Simulation summary

formula; space group; theory; remark; result
TiFe2Rh; F-43m; DFT-r2SCAN; -; unit cell volume (16 atoms) 211.7 Å³
CaYPS; R3m; DFT-PBEsol; -; "unit cell volume (hexagonal axes) 269.7 Å³; number of atoms in the cell 12"
ZrTiN2O; Fmm2; SCAN+rVV10; -; cell volume (20 atoms) 316.7 Å³
Mg3Sc4Ta; P4/mmm; DFT-PBEsol; -; "unit cell volume (8 atoms) 175.4 Å³; volume per atom 21.92 Å³"
Mg4Pt15Sb; P4/mmm; DFT-r2SCAN; -; "unit-cell volume (Z = 1) 308.6 Å³; volume per atom 15.43 Å³"
BeSnPAs; I212121; optPBE-vdW; -; "volume of the conventional unit cell 347.1 Å³; number of atoms in the cell 16"
AuSbAsCl; R3m; AM05; -; unit cell volume (hexagonal axes, Z = 3) 285.9 Å³
Y2Pt3Si; P21; DFT-r2SCAN; -; volume of the unit cell (12 atoms) 231.1 Å³
La2RhNi2; Immm; DFT-r2SCAN; -; "unit cell volume 195.4 Å³; number of atoms in the cell 10; volume per atom 19.54 Å³"
AuCu3-type ScPd3; -; DFT-PBEsol; -; "unit cell volume 61.35 Å³; number of formula units Z 1"
BaMoV2O8; P-3m1; DFT-PBEsol; -; "unit-cell volume (12 atoms) 187.7 Å³; volume per atom 15.64 Å³"
Y4SnWS2; P2/m; DFT-r2SCAN; -; "unit cell volume 190.4 Å³; number of atoms in the cell 8"
Cu3AuSn6; R-3m; r²SCAN+rVV10; -; "volume of the conventional unit cell (hexagonal axes) 634.9 Å³; number of formula units Z 3"
NbPt; P4/mmm; DFT-r2SCAN; -; "conventional cell volume 32.31 Å³; number of formula units Z 1"
Ba2GaNbO6; Fm-3m; DFT (LDA); -; "conventional cell volume 507.7 Å³; number of formula units Z 4"
YbNiIn4; Cmcm; DFT-r2SCAN; -; "unit cell volume 525.6 Å³; number of formula units Z 4"
yttrium indate (YInO3); C2/m; DFT-PBE; -; "conventional cell volume 290.7 Å³; number of atoms in the cell 20"
O3-sodium ferrite; -; DFT-PBEsol; not the ground state; volume of the conventional unit cell (hexagonal axes, 12 atoms) 125.9 Å³
Sr3Sb2O8; R-3m; DFT-PBEsol; -; "conventional cell volume (hexagonal axes) 612.0 Å³; number of atoms in the cell 39"
Cs4PbSnSe6; Cm; DFT (LDA); -; "unit cell volume 887.4 Å³; number of atoms in the cell 24; volume per atom 36.98 Å³"
ordered ReS0.5Se1.5; P3m1; PBE+D3(BJ); -; unit cell volume (6 atoms) 110.6 Å³
CaSnSeO6; P312; DFT-HSE06; -; "unit-cell volume (9 atoms) 113.3 Å³; volume per atom 12.59 Å³"
distrontium iridium tetroxide (Sr2IrO4); I4/mmm; DFT-PBEsol; -; "volume of the conventional unit cell 191.9 Å³; number of formula units Z 2"
anatase-type ZrO2; I41/amd; r²SCAN0; -; "cell volume 169.8 Å³; number of atoms in the cell 12"
NaBH3; P-1; DFT-PBEsol; -; "unit cell volume (Z = 2) 93.23 Å³; volume per atom 9.323 Å³"
La3NbO7; Cmcm; DFT-r2SCAN; -; "volume of the unit cell 657.2 Å³; number of formula units Z 4"
Fe5Cl14; P-1; r²SCAN+rVV10; -; cell volume V (Z = 1) 424.7 Å³
omega-phase titanium; -; EAM (force field); -; "cell volume (3 atoms) 54.32 Å³; volume per atom 18.11 Å³"
K4InBr5; I4/m; HSEsol; -; "conventional cell volume 701.4 Å³; number of atoms in the cell 20; volume per atom 35.07 Å³"
Cs2CdGe3S8; P212121; r²SCAN-L; -; unit cell volume (Z = 4) 1650 Å³
tetragonal yttrium orthoniobate; I41/a; DFT-PBEsol; -; "unit cell volume 290.7 Å³; number of formula units Z 4"
Y2Sc4As3Te3; P-1; MACE-MPA-0 (machine-learned potential); -; "cell volume 292.6 Å³; number of formula units Z 1"